KLiCdS2 [C2/m] | r²SCAN+rVV10 | cell volume V 488.6 Å³ | number of formula units Z 4
Li3CoBr2Cl3 [C2/m] | r²SCAN+rVV10 | cell volume V (Z = 4) 697.3 Å³
hexagonal SnO₂ [P6₂22, hexagonal] | DFT (PBE) | cell volume V (Z = 3) 207.9 Å³
tetragonal Be₂GeO₄ [I4̄2d, tetragonal] | PBE0 | cell volume V 241.9 Å³ | number of atoms in the cell 28 | volume per atom 8.640 Å³
InGaCuO4 [R3m] | DFT (PBEsol) | cell volume V (hexagonal axes, 21 atoms) 243.2 Å³ | volume per atom 11.58 Å³
rhombohedral NiAgCu₃ [R3m, rhombohedral] | r2SCAN meta-GGA | cell volume V (hexagonal axes) 187.6 Å³ | number of atoms in the cell 15
Sc3TiRh4BiTe3 [P-43m] | r²SCAN+rVV10 | cell volume V (12 atoms) 243.5 Å³ | volume per atom 20.29 Å³
tetragonal NbIr [P4/mmm, tetragonal] | HSE12s | cell volume V 31.10 Å³ | number of atoms in the cell 2